Formula, Space group, Method, Result, measured
GdAlO3 perovskite, Pnma, DFT-r2SCAN, orientation-averaged linear CTE (1000 K) 8.9 ×10⁻⁶ K⁻¹; orientation-averaged linear CTE (1300 K) 9.0 ×10⁻⁶ K⁻¹, -
nickel orthotellurate (Ni3TeO6), R3, r²SCAN+U, orientation-averaged linear CTE (100 K) 2.7 ×10⁻⁶ K⁻¹; orientation-averaged linear CTE (200 K) 5.8 ×10⁻⁶ K⁻¹; orientation-averaged linear CTE (300 K) 7.5 ×10⁻⁶ K⁻¹; orientation-averaged linear CTE (400 K) 8.4 ×10⁻⁶ K⁻¹; orientation-averaged linear CTE (500 K) 8.9 ×10⁻⁶ K⁻¹; orientation-averaged linear CTE (700 K) 9.3 ×10⁻⁶ K⁻¹, -
C49 zirconium disilicide, -, DFT-r2SCAN, orientation-averaged linear CTE (100 K) 3.8 ×10⁻⁶ K⁻¹; orientation-averaged linear CTE (200 K) 7.3 ×10⁻⁶ K⁻¹; orientation-averaged linear CTE (300 K) 8.5 ×10⁻⁶ K⁻¹; orientation-averaged linear CTE (400 K) 9.1 ×10⁻⁶ K⁻¹; orientation-averaged linear CTE (500 K) 9.3 ×10⁻⁶ K⁻¹; orientation-averaged linear CTE (700 K) 9.6 ×10⁻⁶ K⁻¹, linear thermal expansion coefficient = 8.6 10⁻⁶/K (293 to 1343 K)